Simulation summary

According to r²SCAN, cubic NbTa3 (Pm-3n) has a total spin moment of 0.00 μB per formula unit. According to r²SCAN, rock-salt lanthanum bismuthide has a total spin moment of 0.00 μB per formula unit. According to r²SCAN, VFeP (Pnma) has a total spin moment of 0.00 μB per formula unit. At the HSE06 level, Heusler MnNi2Sb (Fm-3m) shows a total spin moment of 4.55 μB per formula unit. According to LDA+SOC, rhombohedral Ni3Pd (R-3m) has a total spin moment of 2.09 μB per formula unit. According to GGA-PBEsol, rhombohedral Ba3IrMn2O9 (R3m) (remark: another spin order may be lower) has a total spin moment of 0.99 μB per formula unit. At the HSE06 level, monoclinic Ir2P2SnTe (Pc) shows a total spin moment of 0.00 μB per formula unit. According to r²SCAN, orthorhombic Ac2Hf3O9 (Pmma) has a total spin moment of 0.00 μB per formula unit. At the HSE06 level, witherite (BaCO3) (Pnma) shows a total spin moment of 0.00 μB per formula unit. According to r²SCAN, monoclinic Co15IrPt56 (C2/m) has a total spin moment of 47.69 μB per formula unit. According to r²SCAN+U, NbV4O5 (I4/m) has a total spin moment of 15.0 μB per formula unit. At the r²SCAN level, Li2AcV2O6 (P4/mmm) shows a total spin moment of 0.00 μB per formula unit. At the r²SCAN+rVV10 level, hexagonal CsLa2Te5Y2 (P63/mmc) shows a total spin moment of 0.00 μB per formula unit. According to r²SCAN+rVV10, tetragonal BNaSe2 (I-4) has a total spin moment of 0.00 μB per formula unit. At the r²SCAN level, tetragonal CuF4Pb (I4/mcm) shows a total spin moment of 0.00 μB per formula unit. At the r²SCAN+rVV10 level, Cd2Br5(CN) (Cm) shows a total spin moment of 0.00 μB per formula unit. According to optB86b-vdW, FeTi2S4 (Fd-3m) (remark: not the ground state) has a total spin moment of 2.19 μB per formula unit. According to TM, tetragonal GeLaMn (P4/nmm) (remark: other calculations of this phase find no net moment) has a total spin moment of 1.90 μB per formula unit. At the r²SCAN level, Sc2Mo3GeB2 (I-42m) shows a total spin moment of 0.00 μB per formula unit. According to PW91, orthorhombic O8TiV2Zr (Imm2) (remark: another spin order may be lower) has a total spin moment of 2.00 μB per formula unit. According to r²SCAN+U, tetragonal BaKO4Pu (I4mm) has a total spin moment of 0.00 μB per formula unit. At the r²SCAN level, rhombohedral LaOZn (R-3m) shows a total spin moment of 0.00 μB per formula unit. At the r²SCAN+rVV10 level, Rb2Mo3Tc3Sb3Se3 (P-6) shows a total spin moment of 0.00 μB per formula unit. According to rVV10, triclinic HfSe2Te6TiV2 (P1) (remark: another spin order may be lower) has a total spin moment of 2.73 μB per formula unit.